First-principles data

Ca$_{2}$ZnN$_{2}$ (I4/mmm, #139), Mn$_{\mathrm{Zn}}$, in the growth that favours it most by r2SCAN with HSE06 band edges (remark: further charges may be stable) → formation energy (charge -1, Fermi level at VBM) 1.99 eV, formation energy (charge -2, Fermi level at VBM) 4.05 eV
perovskite LaRhO$_{3}$, V$_{\mathrm{O}}$, site 8d at 0.2 0.55 0.7, in the growth that favours it most by r2SCAN with HSE06 band edges (remark: further charges may be stable) → formation energy (charge 0, Fermi level at VBM) 1.85 eV, formation energy (charge -1, Fermi level at VBM) 3.29 eV
MgB$_{2}$C$_{2}$ (Cmce, #64), V$_{\mathrm{B}}$, site 8f at 0 0.09 0.22, in the growth that favours it most by r2SCAN with HSE06 band edges (remark: further charges may be stable) → formation energy (charge -3, Fermi level at VBM) 8.85 eV
C2H6O2 (P212121), H vacancy, site 4a at 0.12 0.12 0.32, in equilibrium with the phases into which the crystal would decompose by r2SCAN+rVV10 with HSE06 band edges → formation energy (charge +1, Fermi level at VBM) -1.74 eV, formation energy (charge 0, Fermi level at VBM) 1.57 eV, formation energy (charge -1, Fermi level at VBM) 7.05 eV
monoclinic HfO$_{2}$ (P2$_{1}$/c, #14), Cr$_{\mathrm{i}}$, in the growth that favours it most by r2SCAN with HSE06 band edges → formation energy (charge +6, Fermi level at VBM) -6.80 eV, formation energy (charge +5, Fermi level at VBM) -7.23 eV, formation energy (charge +4, Fermi level at VBM) -7.08 eV, formation energy (charge +3, Fermi level at VBM) -6.24 eV, formation energy (charge +2, Fermi level at VBM) -4.09 eV, formation energy (charge +1, Fermi level at VBM) -0.48 eV
AgGaSiSe$_{4}$ (I$\bar{4}$, #82), V$_{\mathrm{Si}}$, in the growth that favours it most by r2SCAN+rVV10 with HSE06 band edges (remark: further charges may be stable) → formation energy (charge -3, Fermi level at VBM) 7.12 eV, formation energy (charge -4, Fermi level at VBM) 9.57 eV
Mg(NH$_{3}$)$_{2}$Cl$_{2}$ (C2/m, #12), V$_{\mathrm{Cl}}$, in equilibrium with the phases into which the crystal would decompose by r2SCAN+rVV10 with HSE06 band edges (remark: The perfect crystal gains by a distortion that a defect or a carrier set off in another calculation, so it is probably unstable at 0 K, and these numbers are for the undistorted form) → formation energy (charge +1, Fermi level at VBM) -2.59 eV, formation energy (charge 0, Fermi level at VBM) 2.10 eV, formation energy (charge -1, Fermi level at VBM) 7.67 eV
Ag$_{2}$PO$_{3}$F (C2/c, #15), Cl$_{\mathrm{O}}$, site 8f at 0.15 0.15 0.11, in the growth that favours it most by r2SCAN with HSE06 band edges → formation energy (charge +1, Fermi level at VBM) 0.80 eV, formation energy (charge 0, Fermi level at VBM) 3.10 eV, formation energy (charge -1, Fermi level at VBM) 4.84 eV
Sc$_{3}$InS$_{6}$ (R3, #146), F$_{\mathrm{S}}$, site 9b at 0.0 0.69 0.6, in the growth that favours it most by r2SCAN with HSE06 band edges (remark: further charges may be stable) → formation energy (charge +1, Fermi level at VBM) -0.79 eV
AlN (F$\bar{4}$3m, #216), P$_{\mathrm{N}}$, in the growth that favours it most by r2SCAN with HSE06 band edges (remark: further charges may be stable) → formation energy (charge +1, Fermi level at VBM) 1.50 eV, formation energy (charge 0, Fermi level at VBM) 2.76 eV
InAs (indium arsenide), Er dopant on an In site, at the allowed chemical potentials that minimize its formation energy by r2SCAN+rVV10 with HSE06 band edges → formation energy (charge 0, Fermi level at VBM) 1.64 eV
CdZn7Se8 (F-43m), interstitial H, in the growth that favours it most by r2SCAN with HSE06 band edges → formation energy (charge +1, Fermi level at VBM) 0.81 eV, formation energy (charge -1, Fermi level at VBM) 3.90 eV
Cu$_{10}$Te$_{4}$S$_{13}$ (Cm, #8), Te$_{\mathrm{Cu}}$, site 2a at 0 0 0, in the growth that favours it most by r2SCAN with HSE06 band edges → formation energy (charge +2, Fermi level at VBM) 0.96 eV, formation energy (charge +1, Fermi level at VBM) 0.81 eV, formation energy (charge 0, Fermi level at VBM) 1.28 eV, formation energy (charge -1, Fermi level at VBM) 2.30 eV
Ba$_{2}$NH (R$\bar{3}$m, #166), K$_{\mathrm{Ba}}$, in the growth that favours it most by r2SCAN with HSE06 band edges → formation energy (charge 0, Fermi level at VBM) 1.40 eV, formation energy (charge -1, Fermi level at VBM) 2.03 eV
Er$_{2}$HfS$_{5}$ (Pnma, #62), Al$_{\mathrm{Hf}}$, in the growth that favours it most by r2SCAN with HSE06 band edges (remark: further charges may be stable) → formation energy (charge +1, Fermi level at VBM) 0.23 eV, formation energy (charge -1, Fermi level at VBM) 1.81 eV
LiSbF6 (R-3), F vacancy, in the growth that favours it most by r2SCAN with HSE06 band edges → formation energy (charge +1, Fermi level at VBM) -3.02 eV, formation energy (charge 0, Fermi level at VBM) 1.52 eV, formation energy (charge -1, Fermi level at VBM) 7.31 eV